We ran r²SCAN+rVV10 on ilmenite-type potassium metaantimonate and found that its lattice thermal conductivity κa at 300 K from r2SCAN BTE calculations is 8.57 W/(m K), its component of the lattice thermal conductivity tensor along b at 300 K (DFT-r2SCAN, BTE) is 8.57 W/(m K), its lattice thermal conductivity κL in the c direction at 300 K from the phonon BTE with the r2SCAN functional is 3.11 W/(m K), its phonon mean free path at 50% cumulative lattice thermal conductivity at 300 K (BTE, r2SCAN) is 37.7 nm, its direction-averaged phonon thermal conductivity of the isotopically pure crystal at 300 K from the Boltzmann transport equation with r2SCAN is 6.78 W/(m K) and its four-phonon scattering rate of heat-carrying phonons normalized to their total rate at 300 K (Boltzmann equation, r2SCAN functional) is 4.8 %.
When LiNbO3-type zinc metatitanate is calculated with r2SCAN meta-GGA, the lattice thermal conductivity κa at 300 K from r2SCAN BTE calculations is 5.18 W/(m K), the component of the lattice thermal conductivity tensor along b at 300 K (DFT-r2SCAN, BTE) is 5.18 W/(m K), the lattice thermal conductivity κL in the c direction at 300 K from the phonon BTE with the r2SCAN functional is 5.68 W/(m K), the phonon mean free path at 50% cumulative lattice thermal conductivity at 300 K (BTE, r2SCAN) is 34.7 nm, the direction-averaged phonon thermal conductivity of the isotopically pure crystal at 300 K from the Boltzmann transport equation with r2SCAN is 5.39 W/(m K) and the four-phonon scattering rate of heat-carrying phonons normalized to their total rate at 300 K (Boltzmann equation, r2SCAN functional) is 10.9 %.
When Bi2GaAsTe6 (R-3) is calculated with r²SCAN+rVV10, the lattice thermal conductivity κa at 300 K from r2SCAN BTE calculations is 1.80 W/(m K), the component of the lattice thermal conductivity tensor along b at 300 K (DFT-r2SCAN, BTE) is 1.80 W/(m K), the lattice thermal conductivity κL in the c direction at 300 K from the phonon BTE with the r2SCAN functional is 0.48 W/(m K), the phonon mean free path at 50% cumulative lattice thermal conductivity at 300 K (BTE, r2SCAN) is 35.0 nm, the direction-averaged phonon thermal conductivity of the isotopically pure crystal at 300 K from the Boltzmann transport equation with r2SCAN is 1.37 W/(m K) and the four-phonon scattering rate of heat-carrying phonons normalized to their total rate at 300 K (Boltzmann equation, r2SCAN functional) is 8.5 %.
We ran r²SCAN+rVV10 on CuMgInTe3 (Cm) and found that its lattice thermal conductivity κa at 300 K from r2SCAN BTE calculations is 5.74 W/(m K), its component of the lattice thermal conductivity tensor along b at 300 K (DFT-r2SCAN, BTE) is 7.20 W/(m K), its lattice thermal conductivity κL in the c direction at 300 K from the phonon BTE with the r2SCAN functional is 5.52 W/(m K), its phonon mean free path at 50% cumulative lattice thermal conductivity at 300 K (BTE, r2SCAN) is 113.0 nm, its direction-averaged phonon thermal conductivity of the isotopically pure crystal at 300 K from the Boltzmann transport equation with r2SCAN is 6.29 W/(m K) and its four-phonon scattering rate of heat-carrying phonons normalized to their total rate at 300 K (Boltzmann equation, r2SCAN functional) is 18.9 %.
We ran r²SCAN+rVV10 on monoclinic Cd2ZnAsI3 (Pm, no. 6) and found that its lattice thermal conductivity κa at 300 K from r2SCAN BTE calculations is 0.68 W/(m K), its component of the lattice thermal conductivity tensor along b at 300 K (DFT-r2SCAN, BTE) is 0.79 W/(m K), its lattice thermal conductivity κL in the c direction at 300 K from the phonon BTE with the r2SCAN functional is 0.39 W/(m K), its phonon mean free path at 50% cumulative lattice thermal conductivity at 300 K (BTE, r2SCAN) is 13.4 nm, its direction-averaged phonon thermal conductivity of the isotopically pure crystal at 300 K from the Boltzmann transport equation with r2SCAN is 0.62 W/(m K) and its four-phonon scattering rate of heat-carrying phonons normalized to their total rate at 300 K (Boltzmann equation, r2SCAN functional) is 30.1 %.
When orthorhombic Be2GeSiN4 (Pmn2_1, no. 31) is calculated with r2SCAN meta-GGA, the lattice thermal conductivity κa at 300 K from r2SCAN BTE calculations is 93.03 W/(m K), the component of the lattice thermal conductivity tensor along b at 300 K (DFT-r2SCAN, BTE) is 69.80 W/(m K), the lattice thermal conductivity κL in the c direction at 300 K from the phonon BTE with the r2SCAN functional is 83.97 W/(m K), the phonon mean free path at 50% cumulative lattice thermal conductivity at 300 K (BTE, r2SCAN) is 278.7 nm, the direction-averaged phonon thermal conductivity of the isotopically pure crystal at 300 K from the Boltzmann transport equation with r2SCAN is 95.94 W/(m K) and the four-phonon scattering rate of heat-carrying phonons normalized to their total rate at 300 K (Boltzmann equation, r2SCAN functional) is 1.0 %.
We ran r²SCAN+rVV10 on Ag2HgSnTe4 (I-42m) (remark: without scattering by electrons) and found that its lattice thermal conductivity κa at 300 K from r2SCAN BTE calculations is 0.70 W/(m K), its component of the lattice thermal conductivity tensor along b at 300 K (DFT-r2SCAN, BTE) is 0.70 W/(m K), its lattice thermal conductivity κL in the c direction at 300 K from the phonon BTE with the r2SCAN functional is 0.67 W/(m K), its direction-averaged phonon thermal conductivity of the isotopically pure crystal at 300 K from the Boltzmann transport equation with r2SCAN is 0.69 W/(m K) and its phonon thermal conductivity κph in the direction where it is highest, from the Boltzmann equation with r2SCAN at 300 K is 0.70 W/(m K).